{"formula": "Fe3N8Sr8(001) surface", "sg": "No. 12", "case": "top layer N, then Sr", "xc": "DFT (r2SCAN)", "mean specific surface energy [J/m²]": 1.03, "half the trace of the mean surface stress tensor (tensile positive) [N/m]": 0.4}